Task: estimate the PET-MAD-S 1.6 (machine-learned potential) result for CaLaNi2Si4 (calcium lanthanum nickel silicide) (Amm2, No. 38) (under 2 GPa pressure) (remark: without LO-TO splitting).
Answer: highest-frequency Γ mode without LO–TO splitting 384 cm-1

Task: estimate the r²SCAN result for LaY3Sb2Se2 (Pm, No. 6) ((100) plane strained biaxially by -1%) (remark: without LO-TO splitting).
Answer: highest-frequency Γ mode without LO–TO splitting 188 cm-1

Task: estimate the PBEsol result for Ga3B2Sb5 (Imm2, No. 44) (remark: without LO-TO splitting).
Answer: highest-frequency Γ mode without LO–TO splitting 540 cm-1

Q: What does PBEsol give for Cu2HgGeS2Te2 (Fmm2, No. 42) (remark: without LO-TO splitting)?
A: The highest-frequency Γ mode without LO–TO splitting is 306 cm-1.

Task: estimate the MACE-MPA-0 (machine-learned potential) result for Mn2B (manganese boride) (I4/mcm, No. 140) ((100) plane strained biaxially by +1%) (remark: without LO-TO splitting).
Answer: highest-frequency Γ mode without LO–TO splitting 446 cm-1

Q: What does PBEsol give for MgGaTlSe2Te2 (C2, No. 5) (+3% shear, axes [001] and [010]) (remark: without LO-TO splitting)?
A: The highest-frequency Γ mode without LO–TO splitting is 257 cm-1.

Task: estimate the PBEsol result for Li7TaO6 (lithium tantalum oxide) (R3, No. 146) (remark: without LO-TO splitting).
Answer: highest-frequency Γ mode without LO–TO splitting 741 cm-1

Q: What does r²SCAN give for TlSrVO4 (P212121) (remark: without LO-TO splitting)?
A: The highest-frequency Γ mode without LO–TO splitting is 866 cm-1.